DFT results

Formula & Symmetry & Method & Unit-cell volume [Å³] & Number of atoms in the cell & Volume per atom [Å³] \\
\hline
W4CuAgGa2 & Pm & DFT (r2SCAN) & 123.8 & 8 & 15.48 \\